Calculated properties

YAu6In (C2/m, no. 12) was studied in r2SCAN, where its unscreened plasma energy of free electrons equals 5.17 eV, its least unscreened plasma energy over polarisations equals 4.47 eV, its lowest plasmon equals 11.05 eV, its plasmonic quality −ε1/ε2 at 633 nm equals 0.89, its sunlight absorbed by an opaque piece equals 30 % and its daylight through a 10 nm film equals 27 %.

ScZrPd2Sn2 (R3m) was studied in r2SCAN, where its unscreened plasma energy of free electrons equals 2.81 eV, its least unscreened plasma energy over polarisations equals 2.42 eV, its lowest plasmon equals 13.68 eV, its sunlight absorbed by an opaque piece equals 57 %, its daylight through a 10 nm film equals 25 % and its width of hyperbolic range equals 0.00 eV.

Within r2SCAN, Y2ZrInN (P4/mmm, no. 123) is found to have a unscreened plasma energy of free electrons of 3.20 eV, a lowest plasmon of 8.60 eV, a sunlight absorbed by an opaque piece of 50 %, a daylight through a 10 nm film of 21 %, a width of hyperbolic range of 0.00 eV and a mean interband ε2 from 800 to 2500 nm of 15.

Within r2SCAN, Sc2IrPt (P4/mmm) is found to have a unscreened plasma energy of free electrons of 5.99 eV, a least unscreened plasma energy over polarisations of 5.12 eV, a lowest plasmon of 12.51 eV, a plasmonic quality −ε1/ε2 at 633 nm of 0.71, a sunlight absorbed by an opaque piece of 38 % and a daylight through a 10 nm film of 45 %.

Within r2SCAN, Ca8RhAg2 (C2/m, no. 12) is found to have a unscreened plasma energy of free electrons of 3.14 eV, a least unscreened plasma energy over polarisations of 2.81 eV, a lowest plasmon of 9.47 eV, a plasmonic quality −ε1/ε2 at 633 nm of 0.80, a sunlight absorbed by an opaque piece of 35 % and a daylight through a 10 nm film of 47 %.

NiPdB (P2_1/m, no. 11) was studied in r2SCAN, where its unscreened plasma energy of free electrons equals 5.02 eV, its least unscreened plasma energy over polarisations equals 4.32 eV, its lowest plasmon equals 21.15 eV, its plasmonic quality −ε1/ε2 at 633 nm equals 0.08, its sunlight absorbed by an opaque piece equals 40 % and its daylight through a 10 nm film equals 23 %.

MnH2Te2 (C2/m, no. 12) was studied in r2SCAN+rVV10, where its unscreened plasma energy of free electrons equals 2.80 eV, its least unscreened plasma energy over polarisations equals 0.22 eV, its lowest plasmon equals 15.59 eV, its sunlight absorbed by an opaque piece equals 60 %, its daylight through a 10 nm film equals 47 % and its width of hyperbolic range equals 0.31 eV.

CaCuSn (Pnma, no. 62) was studied in r2SCAN, where its unscreened plasma energy of free electrons equals 3.86 eV, its least unscreened plasma energy over polarisations equals 3.13 eV, its lowest plasmon equals 12.67 eV, its sunlight absorbed by an opaque piece equals 48 %, its daylight through a 10 nm film equals 24 % and its width of hyperbolic range equals 0.00 eV.